First-principles data

Ni-Pt compound Ni<sub>4</sub>Pt<sub>5</sub> (I4/mmm); r²SCAN; magnetic moment per formula unit: 4.78 μB
EuAgTeF (P4/nmm); LDA+U (remark: another spin order may be lower); magnetic moment: 7.00 μB/formula unit
Re-Au compound ReAu<sub>5</sub> (Amm2); r²SCAN (remark: another spin order may be lower); M<sub>tot</sub>: 2.16 μB per formula unit
CuHgSCl (P2/m); r2SCAN+D4; magnetic moment per formula unit: 0.00 μB
Ag2HgSnTe4 (I-42m, #121); r2SCAN+rVV10; magnetic moment: 0.00 μB per formula unit
CuZrF<sub>6</sub> (copper zirconium fluoride) (R-3); HSE06+D3(BJ) (remark: another spin order may be lower); net magnetic moment: 1.00 μB/formula unit
BaAl<sub>4</sub>S<sub>7</sub> (barium aluminum sulfide) (Pmn2<sub>1</sub>); r2SCAN+rVV10; magnetic moment: 0.00 μB/formula unit
SrYNiGa3 (I-4m2); r²SCAN; total magnetic moment: 0.00 μB/formula unit